Simulation summary

Calculations on C5H11GdO8 (P21/m) with r²SCAN+rVV10 shifted to the HSE06 gap yield a refractive index at 589 nm (along c) of 1.53, a refractive index at 589 nm (perpendicular to the bc plane) of 1.54 and a refractive index at 589 nm (along b) of 1.69.